We ran r²SCAN on NbPt₅Zn₂ (I4/mmm) and found that its unit cell dimension a is 3.966 angstrom, its lattice constant c is 15.24 angstrom, its density is 16.61 g/cm³, its mean nearest-neighbour distance is 2.699 angstrom, its smallest first-neighbour distance of zinc is 2.668 angstrom and its maximum distance from Zn to its first-shell neighbors is 2.807 angstrom.
When CdIn₂O₂Br₄ (P2₁/c) is calculated with r2SCAN+rVV10, the V/N is 24.6 Å3/atom.
We ran r²SCAN on Sc₂Ir₅InB₂ (P4/mbm) and found that its average interband dielectric loss factor ε″ over the 800–2500 nm band is 24.
We ran r2SCAN+D3(BJ) on TeO₂ (Aea2) and found that its DOS near E_F (about ±0.2 eV) is 0.026 states/eV per atom.